r2SCAN meta-GGA gives NaYbS₂ [R3̄m] an ytterbium 5d density of states at the Fermi energy per eV per ytterbium atom of 0.010, an ytterbium 4f density of states at the Fermi energy per eV per ytterbium atom of 1.40 and a sulfur 3p density of states at the Fermi energy per eV per sulfur atom of 0.24.
RS-DDH gives AlTaO₄ (aluminium tantalate) [Cmmm] (using the GaTaO₄ cell parameters) a calculated smallest valence-to-conduction band gap at the same k-point of 4.098 eV.
r2SCAN+rVV10 gives Fm-3m Cs2PbCl6(111) on R-3m GeSb2Te4(0001) a work per unit area to separate the interface into two free surfaces of 0.228 J/m^2, a closest atomic contact across the interface of 3.74 Å and an interface dipole of 0.758 eV.
r2SCAN meta-GGA predicts that LaPdCuAl [R3m] has an average La Bader charge of 1.49 e, an average Pd Bader charge of -1.78 e, an average Cu Bader charge of -0.92 e and an average Al Bader charge of 1.21 e.
r2SCAN meta-GGA predicts that a statistically disordered mixed crystal of Cu₀.₈₇₅Ag₀.₁₂₅AlSe₂ [I4̄2d] has an atomic volume of 22.0 Å³/atom.
r2SCAN+rVV10 predicts that MnNiPdO₆ [P312] has a magnetic moment of 0.33 Bohr magnetons per atom.
r2SCAN+SOC predicts that CdO (cadmium(II) oxide) [Pm3̄n] has a ΔSO of 0.027 eV, a spin-orbit-induced spin splitting in the valence band of 0.00 meV, a valence-band spin-splitting coefficient α of 0.00 eV Å, a spin splitting ΔCB of 0.00 meV and a CB spin-splitting coefficient α of 0.00 eV Å.
r2SCAN+rVV10 gives Nb₃SeI₄Cl₃ [P3m1] a Cl-site Vzz of -5.57 ×10²¹ V/m², a η of the EFG at Cl of 0.12, a magnitude of CQ(Cl) of 11.0 MHz and a highest nuclear quadrupole resonance frequency of chlorine of 5.51 MHz.
r2SCAN with HSE06 band edges predicts that Se incorporated on the As sublattice in Cd₂SiAs₄ [Pnma] (growth environment most conducive to this defect, lattice site 4c (0.1, 0.25, 0.96)) (remark: further charges may be stable) has a formation energy with the Fermi level at midgap of 0.96 eV.
r2SCAN meta-GGA gives LaAuOS [Cmme] (T/K = 600) a cubic force at classical thermal amplitudes (% of harmonic) of 26, a percentage contribution of four-phonon processes to the scattering of heat-carrying phonons of 26 and a 100 × κC/(κP + κC) of 10.
r2SCAN meta-GGA predicts that Pd₅PtSb₂ [Pbam] has a smallest palladium–palladium separation d_min of 2.83 Å and a dNN(Pt–Sb) of 2.83 Å.
r2SCAN meta-GGA predicts that RhIrGa₄ [I4₁/amd] has a product of resistivity and electron mean free path along the least favourable axis of 9.02 ×10⁻¹⁶ Ω m².
r2SCAN+rVV10 predicts that K₂TlRuCl₆ [P1̄] has an energy above hull (E_hull) of 47 meV/atom, a cohesive energy (E_coh) of 3.35 eV atom⁻¹, a ρ_calc of 3.57 g/cm³ and an E_form (SOC) of -1.460 eV atom⁻¹.
HSE06 hybrid DFT gives Mn₂(SO₄)₃ (manganic sulfate) [C2/c] a calculated minimum direct energy gap of 2.84 eV.
r2SCAN meta-GGA predicts that CaPdCd2 [Pnma] has a product of resistivity and electron mean free path along the least favourable axis of 19.6 ×10⁻¹⁶ Ω m².
r2SCAN+U+rVV10 predicts that CrF₅ (chromium pentafluoride) [C2/c] has an atomic volume of 11.9 Å³/atom.
r2SCAN meta-GGA predicts that Fe₇Al [I4/mmm] has a volume scaling exponent of the magnetic moment of 0.60.
r2SCAN meta-GGA gives BaGa₃Sn [I4mm] a N(EF) with SOC of 0.23 per eV per atom.
r2SCAN meta-GGA predicts that Sr₂MgIr₂ [C2/c] has a smallest iridium–iridium separation d_min of 2.53 Å, a dNN(Mg–Ir) of 2.70 Å and a dNN(Sr–Ir) of 3.14 Å.
r2SCAN meta-GGA gives Ba2Fe2Ge2N [C2/m] a Ge-site Vzz of 5.70 ×10²¹ V/m², a η of the EFG at Ge of 0.61, a magnitude of CQ(Ge) of 27.0 MHz, a highest nuclear quadrupole resonance frequency of germanium of 4.36 MHz, a N-site Vzz of -1.75 ×10²¹ V/m² and a η of the EFG at N of 0.22.
r2SCAN meta-GGA predicts that PuS (plutonium monosulfide) [R3̄m] has a plutonium 6d density of states at the Fermi energy per eV per plutonium atom of 0.058, a plutonium 5f density of states at the Fermi energy per eV per plutonium atom of 0.80 and a sulfur 3p density of states at the Fermi energy per eV per sulfur atom of 0.035.
r2SCAN+rVV10 predicts that Fr₂Mn₃S₄ [Ibam] has an atomic volume of 26.6 Å³/atom.
r2SCAN meta-GGA predicts that CaCoGa₅ [P4/mmm] has a magnitude of CQ(Co) of 9.85 MHz and a highest nuclear quadrupole resonance frequency of cobalt of 2.11 MHz.
r2SCAN meta-GGA gives Yb₂O₂(CN₂) [P3̄m1] (T/K = 300) a median group velocity vg of the heat carriers in the most thermally resistive direction of 2.2 km/s and a median lifetime of heat-carrying phonons along the direction of lowest thermal conductivity of 14 ps.